| compound | functional | mean on-site interatomic force constant (IFC) for Bi [N/m] | mean on-site interatomic force constant (IFC) for Mn [N/m] | mean on-site interatomic force constant (IFC) for O [N/m] |
|---|---|---|---|---|
| orthorhombic bismuth manganite | r²SCAN+U | 153 | 278 | 133 |